DFT results

According to r2SCAN, YBi(BO3)2 in R-3 has a calculated bandgap energy of 4.32 eV.
At the r²SCAN+U level, trigonal F6 Fe1 K1 Sr1 in P312, trigonal shows a calculated bandgap energy of 4.17 eV.